Simulation summary

DFT-r2SCAN run on TlScMo2O8 (space group P-3m1) (remark: has imaginary modes) finished: phonon ω_min (imaginary modes negative) = -18 1/cm, upper limit of the phonon spectrum = 986 1/cm
DFT-r2SCAN run on AgBiMo4O14 (space group I4) (remark: has imaginary modes) finished: phonon ω_min (imaginary modes negative) = -21 1/cm, upper limit of the phonon spectrum = 988 1/cm, frequency of the uppermost LO branch as q → 0 = 988 1/cm
DFT-r2SCAN run on KDP-type monoammonium arsenate (remark: has imaginary modes) finished: phonon ω_min (imaginary modes negative) = -789 1/cm, upper limit of the phonon spectrum = 3463 1/cm, frequency of the uppermost LO branch as q → 0 = 3463 1/cm
r2SCAN+rVV10 run on RbTlAl2Br8 (space group R-3) (remark: has imaginary modes) finished: phonon ω_min (imaginary modes negative) = -15 1/cm, upper limit of the phonon spectrum = 433 1/cm, frequency of the uppermost LO branch as q → 0 = 433 1/cm
DFT-r2SCAN run on CaYGa3O7 (space group Cmm2) (remark: has imaginary modes) finished: phonon ω_min (imaginary modes negative) = -76 1/cm, upper limit of the phonon spectrum = 819 1/cm, frequency of the uppermost LO branch as q → 0 = 819 1/cm
DFT-r2SCAN run on Ga2GeSe4 (space group Cccm) (remark: has imaginary modes) finished: phonon ω_min (imaginary modes negative) = -120 1/cm, upper limit of the phonon spectrum = 290 1/cm
DFT-r2SCAN run on NaCr5Se8 (space group C2/m) (remark: has imaginary modes) finished: phonon ω_min (imaginary modes negative) = -75 1/cm
DFT-r2SCAN run on Ca2TaN3 (space group Cmce) (remark: has imaginary modes) finished: phonon ω_min (imaginary modes negative) = -107 1/cm, upper limit of the phonon spectrum = 986 1/cm